Simulation summary

compound & symmetry & case & method & result \\
\hline
(110) Ni$_{2}$GaO$_{4}$ surface & Fd-3m & outermost layer NiGaO$_{2}$, subsurface O and, on the other side, outermost layer NiO$_{2}$, subsurface NiGaO$_{2}$ & DFT (r2SCAN) & averaged surface energy E$_{surf}$ 1.70 J m-2; directionally averaged mean tensile surface stress f -0.2 N/m \\
Y$_{3}$BiO$_{7}$ & P-1 & free carriers (electrons) & HSE06+SOC & S (600 K, doping 1e+18 cm⁻³) -552 μV K⁻¹; S (600 K, doping 1e+19 cm⁻³) -355 μV K⁻¹; S (600 K, doping 1e+20 cm⁻³) -172 μV K⁻¹; S (600 K, doping 1e+21 cm⁻³) -48 μV K⁻¹ \\
In$_{2}$SnAs$_{3}$ & Imm2 & - & r²SCAN+rVV10 & Bader volume averaged over In sites 24.3 Å3; Bader volume averaged over Sn sites 26.2 Å3; Bader volume averaged over As sites 32.0 Å3 \\
BaRh$_{2}$Sb & R-3m & - & DFT (r2SCAN) & unit-cell parameter a 4.521 Å; length of lattice vector c 16.77 Å; crystal density 7.805 g cm⁻³; mean nearest-neighbour distance 2.797 Å \\
Ti$_{2}$TaO$_{2}$N & Pmm2 & - & DFT (r2SCAN) & formation energy per atom -2.3 eV per atom \\
Bi2Te2Se on SnS2 & - & - & r²SCAN+rVV10 & binding energy between the layers 13.0 meV/Å²; d$_{int}$ 3.49 Å; interface dipole -0.0909 eV \\
WRuNi2 & I4/mmm & (100) surface, 5.4 Å film & MACE-MPA-0 (machine-learned potential) & surface energy γ 2.7 J m-2 \\
Mg2FeTeO6 & P1 & at 300 K & r²SCAN+U & a-axis lattice thermal conductivity 8.2 W/(m K); lattice thermal conductivity along [010] 7.9 W/(m K); κ$_{lat}$ (c axis) 7.8 W/(m K) \\